Computed values

Pd4Y3As4 (Immm)
functional: vdW-DF3-opt2
DOS within ~0.4 eV of EF: 0.395 states/eV per atom

In3Pd2 (P-3m1), substitutional Cu impurity at the In site (11-fold site), 1 out of 18
functional: HSE06 hybrid DFT
DOS within ~0.4 eV of EF: 0.278 states/eV per atom

BaZnGa (Pnma), neutral Ga vacancy, 24-atom cell
functional: GGA-PBEsol
DOS within ~0.4 eV of EF: 0.589 states/eV per atom

luzonite Cu3AsS4
functional: HSE06 hybrid DFT
DOS within ~0.4 eV of EF: 0.016 states/eV per atom

PdTeI (P42/mmc), substitutional Br impurity at the Te site, 1 out of 8
functional: GGA-PBEsol
DOS within ~0.4 eV of EF: 0.458 states/eV per atom

α-Pt2Si, substitutional Ag impurity at the Pt site, 1 out of 16
functional: HSEsol
DOS within ~0.4 eV of EF: 0.201 states/eV per atom

Bi2ZnZr3Hf3 (P31m), substitutional P impurity at the Bi site, 1 out of 12
functional: r2SCAN meta-GGA
DOS within ~0.4 eV of EF: 0.556 states/eV per atom

GaCo5C2 (Immm), (001)-plane biaxial strain: +1%
functional: HSE06 hybrid DFT
DOS within ~0.4 eV of EF: 0.250 states/eV per atom
spin polarization near EF: -7.78 %
largest atomic spin magnetic moment: 1.982 μ_B

PdScLa2O6 (C2/m)
functional: OFR2
remark: doubtful: the average over energy may be far from the value at the Fermi level itself, and can even change the other way
DOS within ~0.4 eV of EF: 0.249 states/eV per atom

Cu3PdLa2As4 (P-4m2), neutral O interstitial, 30-atom simulation cell
functional: vdW-DF2
DOS within ~0.4 eV of EF: 0.311 states/eV per atom

Cu5Ag2 (C2/c)
functional: vdW-DF2
DOS within ~0.4 eV of EF: 0.291 states/eV per atom

BiScBa2N6 (P4/mmm), periodic 1/1 multilayer
functional: GGA-PBEsol
DOS within ~0.4 eV of EF: 0.988 states/eV per atom